First-principles data

Compound  Symmetry  Theory  Result
Pd7InBi2  I4/mmm, no. 139  DFT (r2SCAN)  distance to the convex hull 52 meV/atom; cohesive energy 3.88 eV/atom; N(E_F) 0.27 per eV per atom; band-structure Sommerfeld coefficient γ_band 6.3 mJ/(mol K²); crystallographic density D_x 11.3 g/cm³; SOC-corrected formation energy -0.285 eV/atom
Y2Mg3Cu2  C2/m  DFT (r2SCAN)  distance to the convex hull 21 meV/atom; cohesive energy 3.19 eV/atom; N(E_F) 0.65 per eV per atom; band-structure Sommerfeld coefficient γ_band 10.71 mJ/(mol K²); crystallographic density D_x 4.10 g/cm³
Ni7AlGe2  I4/mmm, no. 139  DFT (r2SCAN)  distance to the convex hull 87 meV/atom; cohesive energy 4.64 eV/atom; N(E_F) 0.44 per eV per atom; band-structure Sommerfeld coefficient γ_band 10.3 mJ/(mol K²); crystallographic density D_x 7.90 g/cm³
Co3Pd  P-6m2, no. 187  DFT (r2SCAN)  distance to the convex hull 91 meV/atom; cohesive energy 4.49 eV/atom; N(E_F) 0.81 per eV per atom; band-structure Sommerfeld coefficient γ_band 7.64 mJ/(mol K²); crystallographic density D_x 9.83 g/cm³
Y2NiIn2Sn4  Cmmm, no. 65  DFT (r2SCAN)  distance to the convex hull 18 meV/atom; cohesive energy 3.90 eV/atom; N(E_F) 0.42 per eV per atom; band-structure Sommerfeld coefficient γ_band 8.91 mJ/(mol K²); crystallographic density D_x 7.20 g/cm³; SOC-corrected formation energy -0.483 eV/atom
CoPd4Ag  P4/mmm, no. 123  DFT (r2SCAN)  distance to the convex hull 13 meV/atom; cohesive energy 4.03 eV/atom; N(E_F) 0.76 per eV per atom; band-structure Sommerfeld coefficient γ_band 10.68 mJ/(mol K²); crystallographic density D_x 11.13 g/cm³
Ba4CuGa4  P4_2/nmc, no. 137  DFT (r2SCAN)  distance to the convex hull 59 meV/atom; cohesive energy 2.98 eV/atom; N(E_F) 0.25 per eV per atom; band-structure Sommerfeld coefficient γ_band 5.40 mJ/(mol K²); crystallographic density D_x 5.14 g/cm³
FrAmO2  P6_3/mmc, no. 194  DFT (r2SCAN)  distance to the convex hull 0.0 meV/atom; N(E_F) 0.10 per eV per atom; band-structure Sommerfeld coefficient γ_band 0.92 mJ/(mol K²); crystallographic density D_x 10.07 g/cm³; SOC-corrected formation energy -2.476 eV/atom
Ag3OsI2Br6  C2/m  r2SCAN+rVV10  distance to the convex hull 7 meV/atom; cohesive energy 2.77 eV/atom; N(E_F) 0.20 per eV per atom; band-structure Sommerfeld coefficient γ_band 5.6 mJ/(mol K²); crystallographic density D_x 6.12 g/cm³; SOC-corrected formation energy -0.277 eV/atom
ZrPd6Te  P4/mmm  DFT (r2SCAN)  distance to the convex hull 57 meV/atom; cohesive energy 4.59 eV/atom; N(E_F) 0.52 per eV per atom; band-structure Sommerfeld coefficient γ_band 9.92 mJ/(mol K²); crystallographic density D_x 10.82 g/cm³; SOC-corrected formation energy -0.515 eV/atom
PdPtAg14  Amm2, no. 38  DFT (r2SCAN)  distance to the convex hull 13 meV/atom; cohesive energy 3.14 eV/atom; N(E_F) 0.30 per eV per atom; band-structure Sommerfeld coefficient γ_band 11.2 mJ/(mol K²); crystallographic density D_x 11.09 g/cm³; SOC-corrected formation energy -0.016 eV/atom
Ta6FeRu  I4/mmm  DFT (r2SCAN)  distance to the convex hull 38 meV/atom; cohesive energy 7.49 eV/atom; N(E_F) 0.46 per eV per atom; band-structure Sommerfeld coefficient γ_band 8.64 mJ/(mol K²); crystallographic density D_x 15.54 g/cm³; SOC-corrected formation energy -0.166 eV/atom